Simulation summary

Li₂Cu₃Ge (space group R-3m) | r2SCAN | cell volume (hexagonal axes, Z = 3) 247.9 Å³
Ga₆P₅N (space group P31m) | r2SCAN | cell volume V 221.7 Å³ | number of atoms in the cell 12 | volume per atom 18.48 Å³
Li₂UO₃ (space group C2/m) | PBEsol | unit cell volume 272.8 Å³ | number of formula units Z 4 | volume per atom 11.37 Å³
Cs4RbAg3F12 (space group I4/mmm) | r2SCAN | volume of the conventional unit cell (Z = 2) 762.0 Å³ | volume per atom 19.05 Å³
Mg₃NbO₄ (space group Cmmm) | PBEsol | cell volume (Z = 2) 156.4 Å³ | volume per atom 9.777 Å³
AgSn₃ (space group P4/mmm) | HSEsol+SOC | cell volume V 94.44 Å³ | number of formula units Z 1 | volume per atom 23.61 Å³
Bi3AsS6 (space group R3m) | rVV10 | cell volume (hexagonal axes, 30 atoms) 761.0 Å³
Ag₂Al₂STeSe₂ (space group C2) | r2SCAN | volume of the unit cell 401.8 Å³ | number of formula units Z 2 | volume per atom 25.11 Å³
Sr₂CoPd₃Ge₄ (space group P-4m2) | r2SCAN | cell volume (Z = 1) 194.0 Å³ | volume per atom 19.40 Å³
CoPSe (space group Pmn2₁) | r2SCAN | unit-cell volume (6 atoms) 89.16 Å³
BaTiSi3O9 (space group P-6c2) | r2SCAN | conventional cell volume 375.5 Å³ | number of atoms in the cell 28 | volume per atom 13.41 Å³
NbPt₂Sn₂ (space group R3m) | r2SCAN | cell volume V (hexagonal axes) 355.7 Å³ | number of formula units Z 3
Cu₂GaAlO₄ (space group P-3m1) | SevenNet-0 (machine-learned potential) | cell volume V 86.33 Å³ | number of atoms in the cell 8 | volume per atom 10.79 Å³
Y₄GaAlSb₆ (space group Pm) | PET-OMat-S (machine-learned potential) | cell volume 359.3 Å³ | number of formula units Z 1
LaYBi2 (space group C2/m) | SOGGA | unit cell volume (8 atoms) 258.6 Å³ | volume per atom 32.32 Å³
Al₆P₅As (space group C222) | PBEsol | conventional cell volume (24 atoms) 500.5 Å³